Simulation summary

| Formula | Symmetry | Method | Magnetic moment per atom [μ_B/atom] |
|---|---|---|---|
| Co2Mn3Cr3O16 | Cm | r2SCAN+U | 0.5 |
| NaMoP2O7 | P2_1/c | r2SCAN+U | 0.0 |
| Sc4Pt3Au | Im-3m | r²SCAN | 0.0 |
| iron pyroborate | P1 | r2SCAN+U | 0.0 |